Simulation summary

Formula	Symmetry	System	Method	Result
In2BP3	I-4m2	-	PBEsol	calculated band gap 0.19 eV
TaWSe4	P-6m2	-	r2SCAN+rVV10	interband imaginary permittivity ε″ at 3 eV 14; interband imaginary permittivity ε″ at 5 eV 12
YBiO₃	R3̄, #148	(0001) surface plane, 9.8 Å film	r²SCAN	surface electron affinity 3.31 eV
ordered Mg₀.₈Zn₀.₂S₀.₆Se₀.₄	R3m, #160	+0.5% biaxial strain in the (0001) plane	vdW-DF-cx	strain energy E_s 0.381 meV per atom; average in-plane stress (tensile positive) 0.515 GPa
Cu2FeGeS4	I-42m	at 300 K	r²SCAN	κ_lat (a axis) 9.4 W m-1 K-1; κ_lat (b axis) 9.4 W m-1 K-1; lattice thermal conductivity along the c axis 9.1 W m-1 K-1
Cd(0001)/Nb-terminated Nb₂AlC(0001)	-	-	r2SCAN+rVV10	interfacial work of separation 3.23 J/m²; equilibrium interface separation d_eq 2.43 Å
Mg₂AlTaN₄	Pmn2₁, #31	at 600 K	r²SCAN	cubic anharmonic force as a percentage of the harmonic force at classical thermal displacements 20; Γ_4ph as a percentage of Γ_total for heat-carrying phonons 5; percentage contribution of tunneling to thermal conductivity 2
SiOS	I4̄3m, #217	-	r2SCAN, Reuss's bound at 300 K	Reuss bulk modulus K_R at 300 K (r2SCAN) 11.6 GPa
Ba₆Au₃In	P2₁/m, #11	neutral gold vacancy (V(Au)), site 2e at 0.34 0.25 0.92, Au-rich	r²SCAN	unrelaxed defect formation energy 1.56 eV
Zn₂GaO₂N	Cmc2₁, #36	-	r²SCAN	average Bader volume of Zn 10.7 Å^3; average Bader volume of Ga 9.0 Å^3; average Bader volume of O 13.0 Å^3; average Bader volume of N 13.9 Å^3
ordered Hg₀.₅Zn₀.₅Te	P4̄m2, #115	aluminum replacing zinc (Al(Zn)), in the growth that favours it most	r2SCAN+rVV10 with HSE06 band edges	defect formation enthalpy with the Fermi energy at midgap 0.12 eV
CaPd₂Al₃	P6/mmm, #191	-	r²SCAN	Pd–Al nearest-neighbor distance 2.58 Å; Ca–Pd nearest-neighbor distance 2.97 Å